Calculations on YZnAsO (R-3m) with MACE-MPA-0 (machine-learned potential) yield a volume of the conventional unit cell (hexagonal axes) of 430.7 Å³ and a number of formula units Z of 6.

With PBE+U, we obtain for CrSn9O20 (C2/m) a unit cell volume (Z = 2) of 741.0 Å³ and a volume per atom of 12.35 Å³.

Calculations on Ga3AlSb3As (R3m) with PBE yield a unit cell volume (hexagonal axes, 24 atoms) of 691.4 Å³.

Calculations on HfZrTiNi4As3P (Pm) with r2SCAN yield a volume of the conventional unit cell of 165.7 Å³, a number of formula units Z of 1 and a volume per atom of 15.07 Å³.

With PET-OMat-S (machine-learned potential), we obtain for Ca2Pd2Ga (Fdd2) a unit-cell volume of 885.9 Å³ and a number of formula units Z of 8.

Calculations on Ca3Zn6As3BiP2 (P31m) with PBE yield a volume of the conventional unit cell of 326.6 Å³ and a number of atoms in the cell of 15.

Calculations on β-RuP4 (P-1) with r2SCAN yield a volume of the unit cell of 234.0 Å³ and a number of formula units Z of 3.

Calculations on PdSe2 (Pa-3) with MACE-MPA-0 (machine-learned potential) yield a unit cell volume (12 atoms) of 245.0 Å³ and a volume per atom of 20.42 Å³.

With PBEsol, we obtain for half-Heusler CaAuBi a volume of the conventional unit cell (Z = 4) of 322.0 Å³ and a volume per atom of 26.83 Å³.

Calculations on wurtzite LiF (P6_3mc) with r2SCAN+rVV10 yield a cell volume V (Z = 2) of 38.88 Å³ and a volume per atom of 9.720 Å³.

Calculations on KSmTe2 (R-3m) with MACE-MPA-0 (machine-learned potential) yield a volume of the unit cell (hexagonal axes) of 451.8 Å³ and a number of formula units Z of 3.

With r2SCAN+U, we obtain for Ni3TiO5 (P3) a unit cell volume of 262.2 Å³ and a number of formula units Z of 3.

With revPBE+D3(BJ), we obtain for MgO2 (R-3m) a unit cell volume (hexagonal axes, 9 atoms) of 93.10 Å³.

With PET-OMAD-S+D3(BJ) (machine-learned potential), we obtain for In2GaAlAsSb3 (Cm) a unit cell volume of 461.9 Å³ and a number of formula units Z of 2.

Calculations on InGa3Sb2As2 (Pm) with r2SCAN yield a unit cell volume of 217.3 Å³ and a number of formula units Z of 1.

With r2SCAN, we obtain for NaCl-type LaTe a unit cell volume (Z = 4) of 273.0 Å³.

Calculations on Sb2O3 (Fd-3m) with PBEsol yield a unit-cell volume (80 atoms) of 1354 Å³.

Calculations on Be2Ge2As3P (C2) with r2SCAN yield a volume of the unit cell of 306.6 Å³ and a number of formula units Z of 2.

Calculations on periclase (MgO) with PBE yield a unit cell volume of 76.97 Å³ and a number of formula units Z of 4.

With r2SCAN, we obtain for Sc2Co (I4/mmm) a unit cell volume (6 atoms) of 114.8 Å³.

Calculations on hexagonal MoP with LDA yield a volume of the conventional unit cell (2 atoms) of 27.94 Å³.

Calculations on FeCoSe3 (Cmc21) with SevenNet-l3i5 (machine-learned potential) yield a unit cell volume of 320.9 Å³, a number of atoms in the cell of 20 and a volume per atom of 16.04 Å³.

Calculations on In2Ga2P3As (Cmm2) with LDA yield a conventional cell volume of 365.3 Å³ and a number of formula units Z of 2.

With PET-OMat-S (machine-learned potential), we obtain for MoLi7 (Fm-3m) a unit-cell volume of 575.1 Å³, a number of atoms in the cell of 32 and a volume per atom of 17.97 Å³.

With r2SCAN, we obtain for WTiO4 (Cmmm) a unit cell volume (Z = 2) of 129.5 Å³ and a volume per atom of 10.79 Å³.

Calculations on trigonal Te (P3221) with PBE yield a cell volume V of 104.7 Å³ and a number of atoms in the cell of 3.

Calculations on Ga2NP (P3m1) with PET-MAD-S 1.6 (machine-learned potential) yield a volume of the conventional unit cell of 124.2 Å³ and a number of atoms in the cell of 8.

With r2SCAN, we obtain for LaIr2Ga2 (P4/nmm) a unit cell volume (Z = 2) of 189.3 Å³ and a volume per atom of 18.93 Å³.

Calculations on Ga2S3 (P21/c) with r2SCAN+D4 yield a unit cell volume of 455.6 Å³ and a number of formula units Z of 4.

Calculations on CaRhTeO6 (P312) with r2SCAN+rVV10 yield a unit-cell volume of 115.0 Å³ and a number of atoms in the cell of 9.

Calculations on NbMoF6 (P4/mmm) with PET-OMat-S (machine-learned potential) yield a conventional cell volume of 146.8 Å³ and a number of atoms in the cell of 8.

With r2SCAN, we obtain for Sn7Ge3O20 (Cmmm) a unit cell volume of 674.4 Å³, a number of atoms in the cell of 60 and a volume per atom of 11.24 Å³.